1. TiTa2NbC4 (space group I-4m2): DFT (r2SCAN) formation energy per atom -0.9 eV atom⁻¹
2. K₂SiTe₃ (space group P2₁/m, No. 11): r2SCAN+rVV10 formation energy per atom -0.7 eV atom⁻¹
3. BaBi₂Sb (space group P3₁21, No. 152): optB86b-vdW formation energy per atom -0.5 eV atom⁻¹
4. LiY₂CBi (space group P4/mmm, No. 123): DFT (r2SCAN) formation energy per atom -0.6 eV atom⁻¹
5. ThPt2Sn2 (space group P4/nmm): DFT (r2SCAN) formation energy per atom -0.9 eV atom⁻¹
6. ThRhSi (space group I4₁md, No. 109): DFT (r2SCAN) formation energy per atom -1.0 eV atom⁻¹
7. CsYZnTe₂S (space group Cmcm, No. 63): DFT (r2SCAN) formation energy per atom -1.4 eV atom⁻¹
8. ThIr2Ge2 (space group P4/nmm): DFT (r2SCAN) formation energy per atom -0.9 eV atom⁻¹
9. HfPdSi (space group Pnma): DFT (LDA) formation energy per atom -1.0 eV atom⁻¹
10. AlSb₃O₃F₆ (space group R3̄, No. 148): DFT (r2SCAN) formation energy per atom -2.4 eV atom⁻¹
11. NiPd₂S₆ (space group P2₁/c, No. 14): r2SCAN+rVV10 formation energy per atom -0.3 eV atom⁻¹
12. RaAl₂Ge₂ (space group P3̄m1, No. 164): DFT (r2SCAN) formation energy per atom -0.4 eV atom⁻¹
13. B2TeO6 (space group R-3): r2SCAN+rVV10 formation energy per atom -1.8 eV atom⁻¹
14. cubic perovskite RbPaO₃, NM calculation: r2SCAN+rVV10 formation energy per atom -3.4 eV atom⁻¹
15. K₂Hg₃Se (space group P6̄2m, No. 189): DFT (r2SCAN) formation energy per atom -0.5 eV atom⁻¹
16. LiRhSb (space group P4/nmm, No. 129): r2SCAN+rVV10 formation energy per atom -0.6 eV atom⁻¹